First-principles data

[r²SCAN+rVV10] orthorhombic CaGa2I4 (No. 65): unit cell volume = 531.7 Å³, number of atoms in the cell = 14, volume per atom = 37.98 Å³
[MACE-MPA-0 (machine-learned potential)] monoclinic MgO4SnZn2 (No. 8): unit-cell volume = 219.9 Å³, number of atoms in the cell = 16, volume per atom = 13.74 Å³